DFT results

crystal & space group & system & functional & remark & result \\
\hline
CsPbNpO6 & Imma, No. 74 & - & DFT-r2SCAN & - & atomic volume 18.6 Å3/atom \\
Y3TcO7 & C2221 & - & DFT-r2SCAN & - & ΔE_hull 12 meV per atom; atomisation energy per atom 6.69 eV/atom; density 5.48 g cm⁻³ \\
MnCoAsF & P4/nmm, No. 129 & - & r2SCAN+rVV10 & the magnetic order is undecided & site magnetic moment (max.) 4.37 μB; μ_0M 0.00 T; unsigned degree of spin polarisation at E_F 0.00 %; magnetic energy difference ΔE = E_other − E_FM (lowest-energy other order) -39 meV per magnetic atom \\
La2NiIr3Al4 & P-4m2, No. 115 & - & DFT-r2SCAN & - & mean net atomic charge of La from Bader analysis 1.59 e; mean net atomic charge of Ni from Bader analysis -1.06 e; mean net atomic charge of Ir from Bader analysis -3.08 e; mean net atomic charge of Al from Bader analysis 1.78 e \\
Sc3ZrSb2 & P-4m2, No. 115 & - & HSEsol+SOC & - & theoretical band-gap energy 0.00 eV \\
C12H6CdF2N2O4 & C2/c, No. 15 & - & r2SCAN+rVV10 shifted to the HSE06 gap & - & photon energy hν at the 1 per micron onset of direct absorption 4.87 eV; theoretical energy difference ΔE (absorption onset minus band gap) 0.22 eV; photon energy hν at the 10 per micron onset of direct absorption 5.13 eV; direct-transition absorption coefficient α(589 nm) 0.00 per μm; limiting efficiency of a 0.5-micrometre-thick solar cell based on the direct absorption spectrum 0.0 % \\
Cd4Te3S & Pmn2_1, No. 31 & missing sulfur atom & DFT-HSE06 & - & (2+/0) thermodynamic transition level above the valence band edge 0.78 eV; (2+/0) thermodynamic transition level below the conduction band edge 0.86 eV \\
BaP2O6 & P212121 & at 300 K & DFT-r2SCAN & - & frequency at 50% cumulative lattice thermal conductivity for 100 nm grains 82 cm^-1; frequency at 90% cumulative lattice thermal conductivity for 100 nm grains 572 cm^-1 \\
monoclinic ZrO2 & - & titanium–silicon complex (Ti_Zr–Si_Zr) & DFT-HSE06 & the host may rearrange around Si_Zr–Ti_Zr(+2) & binding energy of the complex ((Si_Zr–Ti_Zr)^2+ formed from Si_Zr^+ + Ti_Zr^+, positive = bound) 0.31 eV \\
TiV2B6 & Cmmm & - & DFT-PBEsol & - & bulk elastic modulus 288 GPa \\
Mg4ZnSe5 & R3m & at 300 K & r2SCAN+rVV10 & - & third-order force as a percentage of the second-order force for classical thermal displacements 21; percentage of the inverse lifetime of heat-carrying phonons due to four-phonon collisions 16; coherence contribution to lattice thermal conductivity in percent 1 \\
TaNb & Fd-3m & - & DFT-PBEsol & - & theoretical band-gap energy 0.00 eV \\